Calculated properties

We ran AM05 on Al2Y3N5 (Immm, no. 71) and found that its calculated electronic band gap is 0.5 eV.
We ran HISS on Co4FeTa (F-43m, no. 216) (on the lattice of HfFeCo4) and found that its calculated electronic band gap is 0.0 eV.